First-principles data

[PBEsol] SrCaRh4Sn4 [Cmmm]: unit-cell volume (20 atoms) = 433.2 Å³, volume per atom = 21.66 Å³